Computed values

With r2SCAN+rVV10, we obtain for Al2SeS2 in C2/m (at 300 K) a cubic forces at classical thermal displacements percent of harmonic of 17, a four phonon percent of heat carrying phonons scattering of 17 and a tunnelling percent of conductivity of 4.

Calculations on ZnBaSi in No. 194 with DFT-r2SCAN yield a states at the Fermi level per eV per atom of its element (Ba 5d) of 0.33, a states at the Fermi level per eV per atom of its element (Zn 3d) of 0.007 and a states at the Fermi level per eV per atom of its element (Si 3p) of 0.23.

Calculations on Pd5Nb4 in No. 139 with DFT-r2SCAN yield a phonon-limited resistivity at 300 K along the best direction in r2SCAN, with any correction for spin-orbit coupling of 71.34 μΩ cm.

Calculations on Al2GaLi3O6 in No. 12 with DFT-HSE06 yield a computed least direct gap of 7.47 eV and a computed band gap with spin-orbit coupling of 7.19 eV.

With DFT-r2SCAN, we obtain for Ca2P2O7 in No. 12 an electron mass (along [10−1]) of 0.50 m_e, an electron mass (along b) of 0.55 m_e and an electron mass (at 23° from [101]) of 0.59 m_e.

With rVV10, we obtain for Pb3In4GeTe4 in No. 8 a density of states within about 0.4 eV of the Fermi level of 0.209 states/eV per atom, a highest zone-centre vibration of the computed cell of 196.4 cm⁻¹ and an energy of mixing from InGeTe and InPbTe in the R-3m structure of 3.609 meV/atom.

Calculations on Ga5InSe5S in No. 8 with HSE06+D3(BJ) yield a computed band gap of 1.72 eV.

With DFT-HSE06, we obtain for ordered Hf0.5Ti0.5Ga2Al3 in No. 121 a density of states within about 0.4 eV of the Fermi level of 0.311 states/eV per atom.

With DFT (LDA), we obtain for B5N3As2 in No. 8 a computed gap between filled and empty levels of 0.000 eV.

With DFT-r2SCAN, we obtain for SnZnPr in No. 194 a wavelength (dip in reflectance) of 560 nm and a reflectance (dip in reflectance) of 46 %.

With PBEsol+DMFT, we obtain for TiSeHBr in No. 160 a largest lasting moment of a d shell in the paramagnet of 0.000 μB and a largest instantaneous moment of a d shell of 1.517 μB.

Calculations on AgSb2TeS3 in R-3m with r2SCAN+rVV10 yield a quadrupole coupling size (S) of 1.88 MHz and a highest NQR line (S) of 1.00 MHz.